Simulation summary

At the CHGNet 0.3.0 (machine-learned potential) level, La$_2$YMoO$_6$ (P1) (remark: not the ground state) shows a unit cell volume (20 atoms) of 320.1 Å³ and a volume per atom of 16.00 Å³.
According to LDA, zinc-blende ZnSe has a unit cell volume (8 atoms) of 177.8 Å³ and a volume per atom of 22.23 Å³.
According to PBEsol, ZrCrN$_2$ (P4/mmm) has a unit cell volume of 41.96 Å³ and a number of atoms in the cell of 4.
At the MACE-MPA-0 (machine-learned potential) level, Hf2CSn (R3m) shows a unit cell volume (hexagonal axes) of 210.8 Å³ and a number of atoms in the cell of 12.
According to HSEsol, strontium tetraborate (SrB$_4$O$_7$) (Pmn2$_1$) has a unit cell volume (24 atoms) of 196.3 Å³.
At the PBEsol level, copper(I) oxide (Cu$_2$O) (Fm$\bar{3}$m) shows a unit cell volume of 131.1 Å³ and a number of atoms in the cell of 12.
At the PBEsol level, HfIn$_3$N$_4$ (Pm$\bar{3}$m) shows a unit cell volume of 100.9 Å³, a number of formula units Z of 1 and a volume per atom of 12.61 Å³.
At the MACE-MPA-0 (machine-learned potential) level, Ta$_2$ZrC$_3$ (Immm) shows a unit cell volume of 140.6 Å³ and a number of formula units Z of 2.
At the HISS level, HfZn$_3$ (Pm$\bar{3}$m) shows a unit cell volume (4 atoms) of 65.40 Å³.
According to PBE+U, Ir$_2$Mn$_4$O$_9$ (P$\bar{3}$c1) has a unit cell volume of 342.3 Å³ and a number of formula units Z of 2.
According to r2SCAN+U+rVV10, CsW$_3$Br$_3$Cl$_4$ (P$\bar{3}$1c) has a unit cell volume (Z = 4) of 1285 Å³ and a volume per atom of 29.20 Å³.
According to r2SCAN, WRu$_3$B (Pm$\bar{3}$m) has a unit cell volume (5 atoms) of 64.80 Å³ and a volume per atom of 12.96 Å³.